With r2SCAN meta-GGA, we obtain for Mg2Hf2AsP3 (Pm, No. 6) an a of 6.519 Å, a cell parameter along the b axis of 3.761 Å, a unit cell dimension c of 6.621 Å, a calculated density of 6.208 g/cm^3, an average nearest-neighbor distance of 2.646 Å and a lattice angle β of the conventional cell of 109.1 deg.
Calculations on Al6AsSb5 (C2, No. 5) with HSE06 hybrid DFT yield an a of 13.61 Å, a cell parameter along the b axis of 6.081 Å, a unit cell dimension c of 8.616 Å, a calculated density of 4.152 g/cm^3, an average nearest-neighbor distance of 2.589 Å and a lattice angle β of the conventional cell of 108.4 deg.
With r2SCAN meta-GGA, we obtain for Hf2Pt2ZnHg (C2/m, No. 12) (-0.8% biaxial strain in the (001) plane) an a of 8.857 Å, a cell parameter along the b axis of 4.379 Å, a unit cell dimension c of 5.506 Å, a calculated density of 15.81 g/cm^3, an average nearest-neighbor distance of 2.706 Å and a shortest bond length from Zn to its first coordination sphere of 2.683 Å.
With HSE06 hybrid DFT, we obtain for wurtzite BP (P63mc) an a of 3.183 Å, a unit cell dimension c of 5.277 Å, a calculated density of 2.997 g/cm^3, an average nearest-neighbor distance of 1.954 Å, a shortest bond length from P to its first coordination sphere of 1.954 Å and a maximum first-shell bond length around phosphorus of 1.975 Å. Experimentally, BP (sphalerite, F-43m) has a density of 2.9 g/cm³ (low-temperature form).